With r²SCAN, we obtain for Cu2ZnB2O6 (P21/c) a calculated VBM–CBM gap of 1.6 eV.
With r²SCAN+rVV10 shifted to the HSE06 gap, we obtain for Rb2Ag2ZrSe2S2 (C2) a refractive index n (λ → ∞) of 2.25, an electronic part of the relative permittivity (εel) of 5.06, an index of refraction at 589 nm of 2.39, a Δn(λ → ∞) of 0.049, a refractive-index anisotropy at 589 nm of 0.054 and an Abbe value of 11.
Calculations on IrPTe (P213) (temperature: 300) with r²SCAN yield a lattice thermal conductivity along the most conductive direction at 300 K (BTE, r2SCAN) of 36.32 W/mK, a directionally averaged lattice thermal conductivity κl at 300 K for a monoisotopic composition (Peierls–Boltzmann equation, r2SCAN) of 39.09 W/mK, a 4-phonon to total scattering rate ratio τ_4ph⁻¹/τ_tot⁻¹ for heat-carrying modes at 300 K (r2SCAN) of 4 %, a phonon mean free path at 50% cumulative lattice thermal conductivity at 300 K (BTE, r2SCAN) of 166.5 nm, a r2SCAN phonon thermal conductivity in the a direction at 300 K from Boltzmann transport theory of 36.32 W/mK and a κ_lat,b (300 K, BTE, r2SCAN) of 36.32 W/mK.
Calculations on C14H20Cl4N2O4U (P-1) with r²SCAN+rVV10 shifted to the HSE06 gap yield a refractive index n (λ → ∞) of 1.69, an electronic part of the relative permittivity (εel) of 2.87, an index of refraction at 589 nm of 1.72, a Δn(λ → ∞) of 0.149, a refractive-index anisotropy at 589 nm of 0.165 and an Abbe value of 36.